## tetragonal NiAlIO6 [P42nm, tetragonal]
hybrid DFT (HSE06) results
calculated band gap E_g: 3.05 eV

## monoclinic NaSc(SO4)2 [C2/m, monoclinic]
DFT (r2SCAN) results
B/G: 1.33
longitudinal sound velocity: 5.12 km s⁻¹
transverse elastic wave velocity v_t: 3.14 km s⁻¹
average sound velocity: 3.46 km s⁻¹
T_D: 438 K
minimum lattice thermal conductivity: 1.1 W m-1 K-1

## orthorhombic Co6Al5Ge (cobalt aluminum germanide) [Cmmm, orthorhombic]
DFT (r2SCAN) results
avg. Bader charge (Co): -1.66 e
avg. Bader charge (Al): 2.02 e
avg. Bader charge (Ge): -0.15 e

## Ba3Fe2TiO8 [Ama2]
r²SCAN+U results
nearest-neighbour Fe–O distance: 1.86 Å
nearest-neighbour Ti–O distance: 1.95 Å
nearest-neighbour Ba–O distance: 2.63 Å